Simulation summary

tetragonal La2ScSn2 intermetallic [#127] by r²SCAN => unit cell volume 305.4 Å³, number of atoms in the cell 10
rhombohedral SrPtSb2O6 [#146] by r²SCAN (remark: doubtful: it relaxed to a cell whose proportions differ from the given one's by over 8%) => unit cell volume (hexagonal axes, Z = 3) 513.3 Å³